Simulation summary

B2 Mn5 Si1 (#140) / r²SCAN / rms displacement along one axis at 0 K (Mn): 0.037 Å / rms displacement along one axis at 0 K (Si): 0.043 Å / rms displacement along one axis at 0 K (B): 0.056 Å
NiAs-type NiTe / r²SCAN / rms displacement along one axis at 0 K (Ni): 0.049 Å / rms displacement along one axis at 0 K (Te): 0.036 Å
ScTaO4 (Pnc2) / r²SCAN / rms displacement along one axis at 0 K (Sc): 0.040 Å / rms displacement along one axis at 0 K (Ta): 0.027 Å / rms displacement along one axis at 0 K (O): 0.053 Å
Ca1 O6 Sn1 Ti2 (#38) / r²SCAN / rms displacement along one axis at 0 K (Ca): 0.049 Å / rms displacement along one axis at 0 K (Ti): 0.039 Å / rms displacement along one axis at 0 K (Sn): 0.037 Å / rms displacement along one axis at 0 K (O): 0.059 Å